When MoAg6F12 (R-3) is calculated with r2SCAN, the shear modulus G is 4.4 GPa, the Young's modulus (Y) is 12.8 GPa, the lateral contraction ratio ν is 0.45, the calculated density is 5.42 g/cm³, the bulk modulus −V(∂P/∂V) is 40.3 GPa and the universal elastic anisotropy index is 2.4. When a Si0.6B0.4O0.72N0.72/Ge stack is calculated with dielectric-dependent PBE0 (remark: a learned potential made the glass; this method failed its lab check), the theoretical gate dielectric bandgap is 6.737 eV.